DFT results

r²SCAN run on Li3Cu2O4 (space group C2/m), neutral O vacancy (V_O), site 4i at 0.44 0 0.16, O-rich (remark: Another defect let the crystal relax to a form that is 2 meV per atom lower, so the crystal may be unstable, though in a metal so small a gain may come from the sampling of k-points) finished: unrelaxed formation energy = 2.96 eV
r²SCAN+rVV10 run on h-boron nitride, neutral N vacancy (V_N), N-rich finished: unrelaxed formation energy = 8.59 eV, change of net moment = 1 μB
r²SCAN run on Mo3B2 (space group P4/mbm), neutral B vacancy (V_B), B-rich finished: unrelaxed formation energy = 1.60 eV, change of net moment = 0.0 μB
r²SCAN+rVV10 run on alpha-iodic acid, neutral I vacancy (V_I), I-rich finished: unrelaxed formation energy = 8.92 eV, change of net moment = 1 μB
r²SCAN+rVV10 run on Bi2GeS4 (space group R-3m), neutral Bi vacancy, Bi-rich finished: unrelaxed formation energy = 3.95 eV, change of net moment = 1 μB
r²SCAN run on Ga8As7N (space group F-43m), neutral As vacancy (V_As), site 24g at 0.5 0.25 0.25, As-rich finished: unrelaxed formation energy = 3.11 eV
r²SCAN run on Ti7TaN8 (space group Fm-3m), neutral Ti vacancy (V_Ti), site 24d at 0 0.25 0.25, Ti-rich finished: unrelaxed formation energy = 3.34 eV, change of net moment = 0.0 μB
r²SCAN run on Ta6Zn7 (space group R-3m), neutral Zn vacancy (V_Zn), site 3a at 0 0 0, Zn-rich finished: unrelaxed formation energy = 2.49 eV, change of net moment = 0.0 μB
r²SCAN run on Cu2MgSiS4 (space group Pmn21), neutral Mg vacancy, Mg-rich finished: unrelaxed formation energy = 4.00 eV, change of net moment = 0.0 μB
r²SCAN run on VPd6Cu (space group P4/mmm), neutral Cu vacancy, Cu-rich finished: unrelaxed formation energy = 1.38 eV, change of net moment = 0.1 μB
r²SCAN run on NiCr2S4 (space group C2/m), neutral S vacancy, site 4i at 0.37 0 0.02, S-rich finished: unrelaxed formation energy = 3.11 eV
r²SCAN+rVV10 run on alpha-Bi2O2(SeO3), neutral O vacancy (V_O), site 8d at 0.3 0.16 0.75, O-rich finished: unrelaxed formation energy = 3.08 eV, change of net moment = 0.0 μB
r²SCAN run on L10 iron platinum, neutral Fe vacancy (V_Fe), Fe-rich finished: unrelaxed formation energy = 1.72 eV, change of net moment = -1.9 μB
r²SCAN run on YCu4Al8 (space group I4/mmm), neutral Cu vacancy (V_Cu), Cu-rich finished: unrelaxed formation energy = 1.08 eV, change of net moment = 0.0 μB
r²SCAN run on cubic magnesium germanide, neutral Mg vacancy (V_Mg), Mg-rich finished: unrelaxed formation energy = 2.08 eV, change of net moment = 0.0 μB
r²SCAN run on Y5Sn3 (space group P6_3/mcm), neutral Sn vacancy (V_Sn), Sn-rich finished: unrelaxed formation energy = 3.74 eV